Computed values

| compound | symmetry | theory | remark | result |
|---|---|---|---|---|
| ReNi | Pmma | GGA-PBE | - | volume of the unit cell (4 atoms) 51.28 Å³ |
| Ga2Ba3Ge2 | Immm, No. 71 | GGA-PBEsol | - | cell volume (Z = 2) 419.3 Å³ |
| CaBiTaO5 | P21 | r2SCANh | - | conventional cell volume (Z = 4) 443.8 Å³ |
| ordered AgBr0.5I0.5 | P63mc, No. 186 | rev-vdW-DF2 | - | unit cell volume (8 atoms) 236.5 Å³; volume per atom 29.56 Å³ |
| TaAsO | P21/c, No. 14 | MACE-MPA-0 (machine-learned potential) | - | volume of the unit cell 190.2 Å³; number of atoms in the cell 12; volume per atom 15.85 Å³ |
| chalcopyrite GaCuS2 | - | AM05 | - | unit cell volume (16 atoms) 294.1 Å³ |
| GaIr2MgBa2 | Ibam, No. 72 | r²SCAN | - | volume of the conventional unit cell 606.5 Å³; number of formula units Z 4; volume per atom 25.27 Å³ |
| BSe | P-3m1, No. 164 | DFT-LDA | - | volume of the unit cell (Z = 2) 65.14 Å³; volume per atom 16.28 Å³ |
| B2AsSb | P-4m2, No. 115 | PET-OMat-S (machine-learned potential) | - | conventional cell volume (4 atoms) 64.59 Å³ |
| SnMoS4 | P2/m | rev-vdW-DF2 | - | unit cell volume 123.8 Å³; number of formula units Z 1 |
| NbMoW | Imma | PET-MAD-S 1.6 (machine-learned potential) | - | volume of the unit cell (Z = 4) 204.7 Å³; volume per atom 17.06 Å³ |
| Bi4As2Se3 | P-3m1, No. 164 | rVV10 | - | volume of the unit cell (Z = 1) 263.5 Å³ |
| CsCl-type FeSi | - | SCAN | - | conventional cell volume 20.07 Å³; number of formula units Z 1 |
| Y2TeSe3 | P-4m2 | GGA-PBEsol | - | unit cell volume 141.7 Å³; number of atoms in the cell 6 |
| orthorhombic Co2P | - | PET-OMat-S (machine-learned potential) | - | volume of the unit cell (12 atoms) 128.5 Å³; volume per atom 10.71 Å³ |
| SiGe | R3m | GFN1-xTB (tight binding) | - | cell volume (hexagonal axes) 694.4 Å³; number of atoms in the cell 30 |
| monoclinic VLaO4 | - | revPBE | - | volume of the conventional unit cell 351.1 Å³; number of atoms in the cell 24; volume per atom 14.63 Å³ |
| CuIr | I41/amd, No. 141 | PET-OMat-S (machine-learned potential) | - | volume of the unit cell 106.3 Å³; number of formula units Z 4 |
| SnMgCSe | Amm2, No. 38 | GGA-PBEsol | - | unit cell volume 668.9 Å³; number of formula units Z 8; volume per atom 20.90 Å³ |
| Pd6NbSb | P4/mmm, No. 123 | HSEsol | - | unit cell volume 121.7 Å³; number of formula units Z 1 |
| NiAs-type CrAs | P63/mmc | GGA-PBEsol | - | cell volume 61.58 Å³; number of atoms in the cell 4; volume per atom 15.39 Å³ |
| CoFeB2 | Amm2 | rMS-RPBEl | doubtful | volume of the conventional unit cell 62.38 Å³; number of formula units Z 2; volume per atom 7.798 Å³ |
| HfZr2SeSTe4 | Cm | optPBE-vdW | - | unit-cell volume 540.7 Å³; number of formula units Z 2; volume per atom 30.04 Å³ |
| Al2Ni | P21/m, No. 11 | PET-OMat-S (machine-learned potential) | - | unit cell volume 81.58 Å³; number of formula units Z 2 |